First-principles data

Sr3PbHf4Ge4O20 (space group No. 3); r2SCAN; M_tot: 0.00 μB per formula unit